Simulation summary

Within r²SCAN+rVV10, CGe₂Si (#156) is found to have a unit cell volume of 64.59 Å³ and a number of atoms in the cell of 4. Within DFT-r2SCAN, CaSiO3 (R-3) is found to have a unit-cell volume (hexagonal axes, Z = 6) of 315.6 Å³. Sr2HfSnO6 (P4/m) was studied in DFT-PBEsol, where its volume of the unit cell (Z = 1) equals 133.9 Å³. Within r²SCAN+rVV10, ScAlNb2Te6 (P1) is found to have a unit cell volume (Z = 6) of 1702 Å³. Within DFT-PBE, B₂SbTa₂ (#127) is found to have a volume of the unit cell (Z = 2) of 134.5 Å³. Within DFT-PBEsol, Cu₂SrTe₂ (#139) is found to have a volume of the unit cell (10 atoms) of 234.7 Å³ and a volume per atom of 23.47 Å³. Within DFT-r2SCAN, Hf₂Ni₉Zr (#123) is found to have a volume of the conventional unit cell (Z = 1) of 152.2 Å³ and a volume per atom of 12.68 Å³. AlPt₅ (#123) was studied in LAK, where its cell volume equals 93.47 Å³, its number of formula units Z equals 1 and its volume per atom equals 15.58 Å³. Within DFT-r2SCAN, MnSiN₂ (manganese silicon nitride) (#122) is found to have a volume of the conventional unit cell (16 atoms) of 169.0 Å³. Within DFT-r2SCAN, GaMgOP (#29) is found to have a unit cell volume of 255.4 Å³ and a number of atoms in the cell of 16. Al₃Rh₂ (#164) was studied in DFT-r2SCAN, where its unit cell volume (5 atoms) equals 76.35 Å³. Within MACE-MPA-0 (machine-learned potential), D022 niobium trialuminide (#139) is found to have a cell volume V of 123.8 Å³ and a number of atoms in the cell of 8. Hf2CS MAX phase (P63/mmc) was studied in SevenNet-0 (machine-learned potential), where its conventional cell volume equals 119.3 Å³ and its number of atoms in the cell equals 8. C₃Hf₂NZr₂ (#166) was studied in DFT-PBEsol, where its cell volume (hexagonal axes, 24 atoms) equals 294.9 Å³. Be2Ge2PSbAs2 (C2) was studied in MACE-MPA-0 (machine-learned potential), where its unit-cell volume equals 332.5 Å³, its number of atoms in the cell equals 16 and its volume per atom equals 20.78 Å³. chalcopyrite silver indium telluride was studied in DFT-HSE06, where its unit cell volume (Z = 4) equals 547.2 Å³ and its volume per atom equals 34.20 Å³. B1 yttrium monotelluride was studied in revPBE, where its unit cell volume (Z = 4) equals 238.2 Å³. A-site-ordered perovskite Cu₃Fe₄LaO₁₂ was studied in r²SCAN+U, where its conventional cell volume (40 atoms) equals 409.2 Å³. BGaN₃Sc (#156) was studied in PET-OMat-S (machine-learned potential), where its volume of the unit cell equals 64.62 Å³ and its number of formula units Z equals 1. CuLaMn (#74) was studied in DFT-PBE (remark: not the ground state), where its unit cell volume (12 atoms) equals 230.5 Å³. AgCu₄Ir (#156) was studied in HISS, where its conventional cell volume equals 80.14 Å³ and its number of atoms in the cell equals 6. H₃INNa (#9) was studied in rev-vdW-DF2, where its cell volume V (24 atoms) equals 489.8 Å³. Within DFT-PBEsol, Ca2CrNiO6 (P4/mmm) is found to have a unit cell volume of 102.0 Å³ and a number of formula units Z of 1. Al₈As₄GaInP₆ (#6) was studied in GFN1-xTB (tight binding), where its unit cell volume equals 438.7 Å³, its number of formula units Z equals 1 and its volume per atom equals 21.94 Å³.